{"compound": "SrCaFeP₂O₈", "space_group": "P1̄, #2", "system": "temperature: 600 K", "method": "r2SCAN+U", "lattice component of thermal conductivity (κ_l) [W m-1 K-1]": 1.4, "isotope-pure lattice thermal conductivity (LTC) [W m-1 K-1]": 1.4, "lattice thermal conductivity at a crystallite size of 100 nm [W m-1 K-1]": 1.3, "thermal diffusivity of the lattice [mm²/s]": 0.47, "C_V per unit volume [MJ/(m³ K)]": 2.88, "heat-capacity-weighted relative anharmonic linewidth (% of phonon frequency)": 6.1}
{"compound": "ErS₂", "space_group": "P2₁/c, #14", "system": "temperature: 600 K", "method": "DFT (r2SCAN)", "κ_L,a [W m-1 K-1]": 1.3, "phonon thermal conductivity along b [W m-1 K-1]": 1.4, "κ_L,c [W m-1 K-1]": 1.4}